r²SCAN + spin-orbit coupling run on rhombohedral K2Ti(BO3)2 (R-3m) finished: magnitude of the valence-band spin splitting = 0.00 meV, k-linear spin-splitting coefficient of the valence band = 0.00 eV Å, spin splitting of the conduction band = 0.00 meV, spin-splitting parameter α of the conduction band = 0.00 eV Å
r²SCAN + spin-orbit coupling run on monoclinic Na2Bi(AsO4)(CO3) (P21/m) finished: magnitude of the valence-band spin splitting = 0.00 meV, k-linear spin-splitting coefficient of the valence band = 0.00 eV Å, spin splitting of the conduction band = 0.00 meV, spin-splitting parameter α of the conduction band = 0.00 eV Å
r²SCAN + spin-orbit coupling run on LiAl2(OH)6Cl layered double hydroxide finished: magnitude of the valence-band spin splitting = 0.00 meV, k-linear spin-splitting coefficient of the valence band = 0.00 eV Å, spin splitting of the conduction band = 0.00 meV, spin-splitting parameter α of the conduction band = 0.00 eV Å
r²SCAN + spin-orbit coupling run on tetragonal FrSeH (I4/m) finished: magnitude of the valence-band spin splitting = 0.00 meV, k-linear spin-splitting coefficient of the valence band = 0.00 eV Å, spin splitting of the conduction band = 0.00 meV, spin-splitting parameter α of the conduction band = 0.00 eV Å